## VTa₃ (No. 10)
PBEsol results
conventional cell volume (Z = 1): 66.48 Å³

## hcp Sc (P63/mmc)
LDA results
cell volume V (2 atoms): 44.98 Å³